Computed values

compound; symmetry; case; method; remark; result
TaCr2Mn; F-43m; -; PET-OMat-S (machine-learned potential); -; frequency of the lowest Γ-point optical mode (negative values denote imaginary frequencies) 221.2 cm⁻¹
MnPS4; C2/m, #12; at a temperature of 600 K; r2SCAN+rVV10; "metallic, and in good metals electrons carry most of the heat; the lattice part leaves out scattering by electrons, so may be too high"; "κL,a 4.0 W/(m·K); b-axis lattice thermal conductivity 11 W/(m·K); c-axis lattice thermal conductivity 16 W/(m·K)"
NaGaAs; C2/m, #12; at a pressure of 6 GPa; PBEsol; -; frequency of the lowest Γ-point optical mode (negative values denote imaginary frequencies) 77.91 cm⁻¹
K2Nd(NO3)5·2H2O(110); Fdd2, #43; terminated by O (out of O3H), with O, NO (out of NO2), half a layer of N, O (out of NO2), OH, O2H, K, NO2, O2H (out of O3H) and O2H beneath; r²SCAN; -; outward shift δz of outer O atoms with respect to mid-slab -0.80 angstrom
RuIrF6; P312, #149; at a temperature of 600 K; r²SCAN; -; "lattice thermal conductivity 4.5 W/(m·K); phonon thermal conductivity of the isotopically pure crystal 4.5 W/(m·K); lattice thermal conductivity at a grain size of 100 nm 3.5 W/(m·K); lattice component of thermal diffusivity 1.4 mm²/s; isochoric volumetric heat capacity 3.30 MJ/(m³ K); heat-capacity-weighted anharmonic linewidth-to-frequency ratio in percent 5.5"
Ba2CaIn2Bi4; C2/m, #12; -; r2SCAN+rVV10; -; C46 2.9 GPa
C16H24Mn2N2O10; P-1, #2; -; r2SCAN+rVV10; -; "CB effective mass mn* within the layers 3.1 mₑ; electron density-of-states effective mass 4.4 mₑ; electron effective density of states (Nc) at room temperature 2.3e+20 cm^-3; gap to the next-higher conduction band in the same spin channel 0.04 eV; valence-band hole effective mass 6.9 mₑ; hole eff. mass (in-plane) 4.6 mₑ"
MgZr2Au6; C2/m, #12; -; r²SCAN; -; N(EF) including spin-orbit coupling 0.38 per eV per atom